(100)-oriented orthorhombic ordered ZnSe0.4Te0.6 surface (space group Imm2), 8.3 Å film
functional: HSE12+SOC
calculated minimum direct energy gap: 2.876 eV

triclinic C10H12N4O5Se (space group P1)
functional: r2SCAN+D3(BJ)
remark: doubtful: two programs disagree under rVV10
direction-averaged hole mass mh (harmonic mean): 5.211 m_0

monoclinic V3NiAl (space group P2_1/m)
functional: r²SCAN
V 3d orbital occupancy per atom: 4.0
mean energy of the filled vanadium 3d states measured from the Fermi level: -1.74 eV
Ni 3d orbital occupancy per atom: 8.8
mean energy of the filled nickel 3d states measured from the Fermi level: -2.52 eV
Al 3p orbital occupancy per atom: 2.7
mean energy of the filled aluminum 3p states measured from the Fermi level: -3.19 eV

amorphous La-Al-Ba-O (cation ratio La:Al:Ba = 61:29:10)
functional: r2SCAN+rVV10
remark: a learned potential made the glass
⟨Z*⟩ of Al: 2.58 e
⟨Z*⟩ of Ba: 2.71 e
⟨Z*⟩ of La: 3.95 e
⟨Z*⟩ of O: -2.38 e

tetragonal CaIr2Ge2 (space group P4/nmm)
functional: r²SCAN
electronic DOS at the Fermi energy: 0.40 per eV per atom

hexagonal Mn5Ni (space group P-62m)
functional: r²SCAN
N(E) within ~0.2 eV of EF: 1.244 states/eV per atom
GH: 110.1 GPa
E_Hill: 294.6 GPa
single-crystal elastic constant C11: 434.9 GPa
single-crystal elastic constant C12: 279.1 GPa
single-crystal elastic constant C13: 184.6 GPa

Mo3Pd13 (space group Amm2), neutral Pd-on-Mo antisite (next to 1 Mo and 11 Pd), 32-atom cell
functional: HSE06
N(E) within ~0.4 eV of EF: 0.615 states/eV per atom

monoclinic BaBiBS4 (space group C2/m), holes
functional: HSE06 + SOC
Seebeck coefficient at 900 K and a carrier concentration of 1e+18 cm⁻³: 686 uV/K
Seebeck coefficient at 900 K and a carrier concentration of 1e+19 cm⁻³: 488 uV/K
Seebeck coefficient at 900 K and a carrier concentration of 1e+20 cm⁻³: 294 uV/K
Seebeck coefficient at 900 K and a carrier concentration of 1e+21 cm⁻³: 120 uV/K

rhombohedral Hf4Zr3Ti3Rh2 (space group R-3m), 2 + 2 superlattice
functional: SevenNet-0 (machine-learned potential)
formation energy: -0.21 eV atom⁻¹

orthorhombic CoSbSe (space group Pbca)
functional: HSE06
calculated minimum direct band gap: 1.12 eV

Y5Mo2O12 (space group C2/m)
functional: HSE06
calculated VBM–CBM gap: 1.28 eV

rhombohedral CdGaPS (space group R3m), at 300 K
functional: r²SCAN
median phonon mean free path for heat conduction: 130 nm
median group speed of heat-conducting phonon modes: 2.3 km/s
median phonon lifetime (heat-carrying modes): 56 ps